formula	symmetry	case	theory	remark	result
rhombohedral TmNa₂RbF₆	#146	native F interstitial	r2SCAN with HSE06 band edges	4f levels left out	(+/0) defect level above the top of the valence band 0.48 eV; (+/0) defect level below the bottom of the conduction band 8.05 eV; (0/-) defect level above the top of the valence band 2.31 eV; (0/-) defect level below the bottom of the conduction band 6.22 eV
tetragonal CuHfAs₂	#129	-	r²SCAN	-	absolute value of the nuclear quadrupole coupling constant of copper 2.99 MHz; highest NQR transition frequency for Cu 1.50 MHz